Simulation summary

| crystal | space group | case | theory | average volume per atom [Å^3/atom] |
|---|---|---|---|---|
| In7Sn3 | C2/m | - | HSEsol | 25.7 |
| Ni2Pd3Pt | C2/m | - | r2SCAN meta-GGA | 13.8 |
| MgCd4Se5 | R3m | - | r²SCAN+rVV10 | 27.9 |
| Ag5In2Ga2 | C2/m | - | r2SCAN meta-GGA | 19.1 |
| V4SiN3 | P63/mmc | - | DFT (PBEsol) | 9.7 |
| Sc2MgPd9 | P4/mmm | - | r2SCAN meta-GGA | 15.5 |
| Y3BC3 | P4/mmm | - | r2SCAN meta-GGA | 15.3 |
| PaAsSe | P4/nmm | - | DFT (PBEsol) | 21.4 |
| Ga2AsSb | R-3m | - | r2SCAN meta-GGA | 21.2 |
| HgZn3Se4 | Pmn21 | - | HSE06 hybrid DFT | 24.6 |
| Sn3SeTe2 | P-3m1 | P3m1 atomic arrangement with 17% mixed pairs | r2SCAN meta-GGA | 30.5 |
| ZnInAl | Pm | - | r2SCAN meta-GGA | 20.2 |